DFT results

Q: What does r2SCAN give for orthorhombic Sc3Ag4Ge2Si2 [Immm, No. 71]?
A: The mean Bader charge (Sc) is 1.58 e, the mean Bader charge (Ag) is -0.49 e, the mean Bader charge (Ge) is -1.07 e and the mean Bader charge (Si) is -0.33 e.

Q: What does r2SCAN+rVV10 give for C11H11NOS2 [P-1]?
A: The electron mass (at 8° from the normal to the bc plane) is 1.7 m_e and the electron mass (at 2° from b) is 5.3 m_e.

Q: What does LDA give for tetragonal Ta2Si (ditantalum silicide) [I4/mcm, No. 140] (ε_[100] = +2.4%, uniaxial)?
A: The volume is 15.6 Å³/atom.

Q: What does G₀W₀@r2SCAN (with r2SCAN's spin-orbit coupling added) give for hexagonal PbF2 (lead(II) fluoride) [P-62m, No. 189]?
A: The calculated least direct gap by G0W0 with spin-orbit coupling is 5.28 eV and the calculated excess of the least direct gap over the band gap by G0W0 with spin-orbit coupling is 0.07 eV.